Computed values

With HSE06, we obtain for GdSnC (P4/nmm) (remark: doubtful: it relaxed to a cell whose proportions differ from the given one's by over 8%) a unit cell volume (Z = 2) of 128.8 Å³.
Calculations on LaSi2 (P6/mmm) with r2SCAN yield a unit cell volume (3 atoms) of 65.10 Å³ and a volume per atom of 21.70 Å³.
Calculations on MnIr2O4 (Fd-3m) with r2SCAN+U yield a unit cell volume of 670.3 Å³, a number of atoms in the cell of 56 and a volume per atom of 11.97 Å³.
Calculations on dicesium uranyl tetrachloride (Cs2UO2Cl4) (C2/m) with MACE-MPA-0 (machine-learned potential) yield a volume of the conventional unit cell of 568.0 Å³, a number of atoms in the cell of 18 and a volume per atom of 31.56 Å³.
Calculations on PbB2GeO6 (R-3) with SevenNet-0 (machine-learned potential) yield a unit cell volume (hexagonal axes, 30 atoms) of 342.5 Å³ and a volume per atom of 11.42 Å³.
With MACE-MPA-0 (machine-learned potential), we obtain for AgAuSn8 (C222) a unit-cell volume (Z = 2) of 526.4 Å³.
Calculations on Ti3Tc3BP2 (P-62m) with r2SCAN yield a volume of the conventional unit cell (9 atoms) of 116.4 Å³.
Calculations on Cr4NiGaS8 (F-43m) with PBEsol yield a cell volume V (Z = 4) of 918.8 Å³.
Calculations on Fr2Mn2BrCl5 (Amm2) with r2SCAN (remark: not the ground state) yield a conventional cell volume (20 atoms) of 615.3 Å³.
With r2SCAN, we obtain for ErCd3 (Cmcm) a volume of the conventional unit cell of 364.6 Å³ and a number of formula units Z of 4.
With PBE, we obtain for lutetium oxysulfide (Lu2O2S) (P-3m1) a conventional cell volume of 78.79 Å³ and a number of formula units Z of 1.
With SevenNet-l3i5 (machine-learned potential), we obtain for CdZn3Se4 (Amm2) a unit cell volume of 423.3 Å³ and a number of atoms in the cell of 16.